compound; symmetry; theory; result
SrSbS2F; No. 2; r²SCAN+rVV10; "density of states effective mass of holes 5.4 m_e; Nv at 300 K 3.1e+20 cm^-3; splitting of the top two valence bands 0.01 eV"
AuCrO4; No. 11; r²SCAN+U; "density of states effective mass of holes 6.3 m_e; Nv at 300 K 4e+20 cm^-3; valence-band separation Ev1 − Ev2 within the VBM spin channel 0.00 eV"
C6H8Cu2I2N2; No. 2; r²SCAN+rVV10; "density of states effective mass of holes 8.5 m_e; Nv at 300 K 6.3e+20 cm^-3; splitting of the top two valence bands 0.01 eV"
NH4Li(H2PO4)2; P21/c; r²SCAN+rVV10; "density of states effective mass of holes 17 m_e; Nv at 300 K 1.8e+21 cm^-3; splitting of the top two valence bands 0.00 eV"
CH4LiO3P; P21/c; r²SCAN+rVV10; "density of states effective mass of holes 8.7 m_e; Nv at 300 K 6.5e+20 cm^-3; splitting of the top two valence bands 0.00 eV"
CoPtCl6; C2/c; r²SCAN+U+rVV10; "density of states effective mass of holes 9.6 m_e; Nv at 300 K 7.5e+20 cm^-3; valence-band separation Ev1 − Ev2 within the VBM spin channel 0.01 eV"
FeGeF4; No. 15; r²SCAN+U+rVV10; "density of states effective mass of holes 16 m_e; Nv at 300 K 1.6e+21 cm^-3; valence-band separation Ev1 − Ev2 within the VBM spin channel 0.10 eV"
Cu3(SeO3)2Cl2; No. 12; r²SCAN+rVV10; "density of states effective mass of holes 7.2 m_e; Nv at 300 K 4.8e+20 cm^-3; valence-band separation Ev1 − Ev2 within the VBM spin channel 0.01 eV"
Al2Te5; No. 12; r²SCAN+rVV10; "density of states effective mass of holes 1.3 m_e; Nv at 300 K 3.7e+19 cm^-3; splitting of the top two valence bands 0.23 eV"
magnesium chloride bromide; No. 12; r²SCAN+rVV10; "density of states effective mass of holes 6.2 m_e; Nv at 300 K 3.8e+20 cm^-3; splitting of the top two valence bands 0.00 eV"
MnTa2S6; No. 12; r²SCAN+rVV10; "density of states effective mass of holes 6.0 m_e; Nv at 300 K 3.7e+20 cm^-3; valence-band separation Ev1 − Ev2 within the VBM spin channel 0.06 eV"
MnPtS4; No. 12; r²SCAN+rVV10; "density of states effective mass of holes 1.8 m_e; Nv at 300 K 6.2e+19 cm^-3; valence-band separation Ev1 − Ev2 within the VBM spin channel 0.33 eV"